DFT results

r²SCAN+rVV10 with HSE06 band edges predicts that F-43m BP(110) on Fd-3m Si(100), fit 3 has a valence offset (film less substrate) of -0.633 eV and a conduction offset (film less substrate) of 0.202 eV.
r²SCAN+rVV10 with dielectric-dependent hybrid r²SCAN band edges gives CuAlTe2(110) on top of InAs(110) (remark: this method missed its lab check) a conduction offset (film less substrate) of 1.93 eV.
HSE06 predicts that NaSn2F5 in P42/nbc has a calculated band gap of 4.5 eV.
r²SCAN+rVV10 gives Rb2SnBr2Cl4 in I4/mmm a band centre from the valence band top (filled shells, Br 4p) of -1.11 eV, an electrons per atom (filled shells, Cl 3p) of 5.5 and a band centre from the valence band top (filled shells, Cl 3p) of -1.63 eV.
LDA gives HgZn4S3Se2 in Imm2 an electron effective mass of 0.10 m_e.
r²SCAN predicts that a configurationally random alloy of V0.25Ti0.75Au4 in I4/m has a mixing energy of -1.7 meV/atom, an interaction parameter of -0.046 eV per shared site, a density of 16.38 g/cm³ and a volume above Vegard's law of -0.2 %.
r²SCAN predicts that Y2Mn2B2C in C2/m has a mean Bader charge (Y) of 1.75 e, a mean Bader charge (Mn) of 0.42 e, a mean Bader charge (B) of -1.32 e and a mean Bader charge (C) of -1.69 e.
r²SCAN gives Sc2ZrRu3 in P-3m1 an electrons per atom (filled shells, Sc 3d) of 1.8, a band centre from the Fermi level (filled shells, Sc 3d) of -1.86 eV, an electrons per atom (filled shells, Zr 4d) of 2.9, a band centre from the Fermi level (filled shells, Zr 4d) of -2.33 eV, an electrons per atom (filled shells, Ru 4d) of 7.5 and a band centre from the Fermi level (filled shells, Ru 4d) of -1.86 eV.
r²SCAN predicts that SrCuSn3 in I4mm has a resistivity times mean free path along worst axis of 70.1 ×10⁻¹⁶ Ω m².
HSE06 + SOC gives positive charge carriers (holes) in BiScTeO6 in P-31c a highest power factor over relaxation time (600 K) of 24 ×10¹⁰ W/(m K² s) and a highest power factor over relaxation time (900 K) of 37 ×10¹⁰ W/(m K² s).
HSE06 gives Cs2RbMg3H9 in R-3m (-2% [11-20] uniaxial strain) a volume of 16 Å³/atom.
HSE06 + SOC predicts that positive charge carriers (holes) in BaSr2Ti2O7 in I4/mmm has a Seebeck coefficient at 300 K (doping 1e+18 per cm³) of 608 μV/K, a Seebeck coefficient at 300 K (doping 1e+19 per cm³) of 410 μV/K, a Seebeck coefficient at 300 K (doping 1e+20 per cm³) of 223 μV/K and a Seebeck coefficient at 300 K (doping 1e+21 per cm³) of 110 μV/K.
r²SCAN+SOC predicts that MgZnSn2P3Sb in P1 (remark: doubtful) has an electron effective mass of 0.10 m_e.
r²SCAN+rVV10 with HSE06 band edges predicts that Ir(100)/1L-PtSe2 (remark: this method failed a lab check: a barrier's change between two contacts, against spectra) has an electron barrier of 1.123 eV and a hole barrier of 0.618 eV.
r²SCAN+rVV10 gives Cd3SeS2 in Fdd2 (300 K) a frequency below which heat is carried in 100 nm grains (50%) of 34 cm-1 and a frequency below which heat is carried in 100 nm grains (90%) of 94 cm-1.
r²SCAN gives Ba(N3)2 in P21/m a distance to the next valence band of 0.03 eV.
r²SCAN predicts that Ba2Pt4InSb3 in P-4m2 has an electrons per atom (filled shells, In 5p) of 2.2, an electrons per atom (filled shells, Sb 5s) of 1.7, a band centre from the Fermi level (filled shells, Sb 5s) of -9.91 eV, an electrons per atom (filled shells, Sb 5p) of 3.6 and a band centre from the Fermi level (filled shells, Sb 5p) of -3.71 eV.
TASK gives Mn5Ni in Pmmm a density of states within about 0.2 eV of the Fermi level of 1.083 states/eV per atom.
r²SCAN predicts that Sc6Pd5Sn in Cmmm has a resistivity times mean free path along worst axis of 15.1 ×10⁻¹⁶ Ω m².
r²SCAN+rVV10 predicts that Ag2GeO3(001) on CsCl(110) has a work of separation of 0.75 J/m², a shortest distance across of 2.48 Å and an interface dipole of 2.08 eV.
r²SCAN+rVV10 gives InAs(100) on Cu2CdSnTe4(001) a work of separation of 1.04 J/m², a shortest distance across of 2.37 Å and an interface dipole of 0.39 eV.
r²SCAN-L predicts that neutral antisite Nb on the Ru sublattice (Nb_Ru) in NbRuFePt in Pmmm (32-atom simulation cell, with respect to the elemental phases) (remark: doubtful: it includes the strain energy of another functional's geometry) has a formation energy of 0.6 eV.
r²SCAN + SOC gives Ba3Si4P6 in P21/m (remark: The undoped crystal's own electrons and holes change the coefficient by 10 μV/K or more up to 10¹⁹ per cm³ at 900 K, and the second set's often at heavier doping and lower temperature too. Those values hang on the gap, and on giving electrons and holes the same relaxation time. r2SCAN usually makes a gap too narrow. HSE06 gives these bands a gap of 1.08 eV) a undoped Seebeck coefficient (600 K) of -200 μV/K and a undoped Seebeck coefficient (900 K) of -204 μV/K.
r²SCAN gives NiPd6Pt2 in C2/m a sizes of spin moments (with spin-orbit coupling, Ni) of 1.24 μB, a sizes of spin moments (with spin-orbit coupling, Pd) of 0.25 μB, a sizes of spin moments (with spin-orbit coupling, Pt) of 0.30 μB and a net spin moment (with spin-orbit coupling) of 3.21 μB per formula unit.
r²SCAN gives Nb3GaC in Pm-3m a shear modulus of 7 GPa and a Young's modulus of 20 GPa.
r²SCAN + SOC gives FePd2Te2 in Ibam an orbital moments (spins along a, Fe) of 0.079 μB and an orbital moments (spins along c, Fe) of 0.057 μB.
r²SCAN with HSE06 band edges gives O vacancy in wolframite-type InVO4 in P2/c (site 4g at 0.29 0.4 0.04, in the growth that favours it most) (remark: further charges may be stable) a formation energy with Fermi level in mid gap of -0.18 eV.
r²SCAN shifted to the HSE06 gap predicts that AlTaO4 (aluminum tantalate) in Pbcn has a refractive index at long wavelengths of 2.06, an electronic permittivity of 4.25, a refractive index at 589 nm of 2.11, a birefringence at long wavelengths of 0.064, a birefringence at 589 nm of 0.077 and a Abbe number of 34.
r²SCAN+U gives NiFe2(PO4)2 in P21 an electron effective mass of 9.80 m_e.
PBEsol+SOC predicts that WRuCoNi in Pmmm (+3% biaxial strain parallel to (001)) has a calculated band gap of 0.0 eV.
HISS predicts that AgGaSTe in I212121 has a calculated smallest direct gap of 2.045 eV and a hole mass (harmonic mean over directions) of 0.323 m_e.
r²SCAN predicts that GaAs(001) contacted by V3Sn has an interface energy of 0.29 J/m².